[r²SCAN] KFeVS3 [P2_1/m]: largest sphere-integrated spin magnetic moment = 3.06 μB